CuPt6Nb (P4/mmm, No. 123) by r²SCAN -> Nb 4d PDOS at E_F (states/eV/Nb atom) 0.52, Pt 5d PDOS at E_F (states/eV/Pt atom) 0.83, Cu 3d PDOS at E_F (states/eV/Cu atom) 0.42